Computed values

r2SCAN+rVV10 predicts that C$_4$H$_4$BaO$_6$ in P2$_1$/c has a n(Ba 5p) per atom summed over filled states of 6.0, a DOS-weighted average of E − E$_{VBM}$ over occupied Ba 5p states of -10.18 eV, a n(H 1s) per atom summed over filled states of 0.5, a DOS-weighted average of E − E$_{VBM}$ over occupied H 1s states of -5.73 eV, a n(C 2p) per atom summed over filled states of 2.2 and a DOS-weighted average of E − E$_{VBM}$ over occupied C 2p states of -5.58 eV.
r2SCAN predicts that Pt$_2$YGeSi in P4/nmm has a n(Ge 4p) per atom summed over filled states of 3.0, an occupied Ge 4p band center relative to the Fermi level of -4.19 eV, a n(Si 3p) per atom summed over filled states of 2.9 and an occupied Si 3p band center relative to the Fermi level of -4.43 eV.
r2SCAN predicts that CuAuZnAl in F-43m has a n(Al 3p) per atom summed over filled states of 3.0 and an occupied Al 3p band center relative to the Fermi level of -4.46 eV.
r2SCAN gives Au$_5$Y in F$\bar{4}$3m a n(Y 4d) per atom summed over filled states of 2.1, an occupied Y 4d band center relative to the Fermi level of -3.26 eV, a n(Au 5d) per atom summed over filled states of 9.7 and an occupied Au 5d band center relative to the Fermi level of -4.75 eV.
r2SCAN+rVV10 gives HgC$_3$NH$_4$Br$_2$ in P$\bar{1}$ a n(N 2p) per atom summed over filled states of 3.6, a DOS-weighted average of E − E$_{VBM}$ over occupied N 2p states of -4.36 eV, a n(H 1s) per atom summed over filled states of 0.7, a DOS-weighted average of E − E$_{VBM}$ over occupied H 1s states of -5.40 eV, a n(Hg 5d) per atom summed over filled states of 9.9 and a DOS-weighted average of E − E$_{VBM}$ over occupied Hg 5d states of -5.65 eV.
r2SCAN+rVV10 predicts that HgAgSe in C2/m has a n(Ag 4d) per atom summed over filled states of 9.8, a DOS-weighted average of E − E$_{VBM}$ over occupied Ag 4d states of -3.97 eV, a n(Hg 5d) per atom summed over filled states of 9.9, a DOS-weighted average of E − E$_{VBM}$ over occupied Hg 5d states of -6.70 eV, a n(Se 4p) per atom summed over filled states of 4.9 and a DOS-weighted average of E − E$_{VBM}$ over occupied Se 4p states of -2.73 eV.
r2SCAN predicts that BaMg2NiIn in P4/mmm has a n(Ba 5p) per atom summed over filled states of 6.0, an occupied Ba 5p band center relative to the Fermi level of -14.02 eV, a n(Ni 3d) per atom summed over filled states of 9.1, an occupied Ni 3d band center relative to the Fermi level of -1.92 eV, a n(In 5s) per atom summed over filled states of 1.6 and an occupied In 5s band center relative to the Fermi level of -5.50 eV.
r2SCAN predicts that PdF3 in P321 has a n(Pd 4d) per atom summed over filled states of 7.9, an occupied Pd 4d band center relative to the Fermi level of -3.37 eV, a n(F 2p) per atom summed over filled states of 5.5 and an occupied F 2p band center relative to the Fermi level of -4.41 eV.
r2SCAN predicts that GaAg$_6$Sb in P4/mmm has a n(Sb 5s) per atom summed over filled states of 1.8, an occupied Sb 5s band center relative to the Fermi level of -9.42 eV, a n(Sb 5p) per atom summed over filled states of 3.9 and an occupied Sb 5p band center relative to the Fermi level of -3.41 eV.
r2SCAN gives ordered Ta$_{0.5}$Nb$_{0.5}$Au in Cmm2 a n(Ta 5d) per atom summed over filled states of 4.0, an occupied Ta 5d band center relative to the Fermi level of -2.18 eV, a n(Nb 4d) per atom summed over filled states of 4.3, an occupied Nb 4d band center relative to the Fermi level of -2.11 eV, a n(Au 5d) per atom summed over filled states of 9.6 and an occupied Au 5d band center relative to the Fermi level of -4.99 eV.
r2SCAN+U predicts that MnP$_2$O$_8$ in C2/c has a n(Mn 3d) per atom summed over filled states of 4.7, a DOS-weighted average of E − E$_{VBM}$ over occupied Mn 3d states of -4.31 eV, a n(P 3p) per atom summed over filled states of 1.0, a DOS-weighted average of E − E$_{VBM}$ over occupied P 3p states of -5.22 eV, a n(O 2p) per atom summed over filled states of 4.8 and a DOS-weighted average of E − E$_{VBM}$ over occupied O 2p states of -3.10 eV.
r2SCAN+rVV10 predicts that C$_{12}$H$_{12}$N$_4$S$_2$ in P$\bar{1}$ has a n(C 2p) per atom summed over filled states of 2.6, a DOS-weighted average of E − E$_{VBM}$ over occupied C 2p states of -5.34 eV, a n(H 1s) per atom summed over filled states of 0.6, a DOS-weighted average of E − E$_{VBM}$ over occupied H 1s states of -6.78 eV, a n(N 2p) per atom summed over filled states of 3.7 and a DOS-weighted average of E − E$_{VBM}$ over occupied N 2p states of -5.29 eV.